Computed values

orthorhombic KHg(OCN)$_{3}$ in Pnma, no. 62
functional: HSE06 hybrid DFT
total magnetic moment: 0.00 μB/formula unit

monoclinic MgGa$_{2}$O$_{2}$ in Cm, no. 8
functional: r2SCAN meta-GGA
net moment per formula unit: 0.00 μB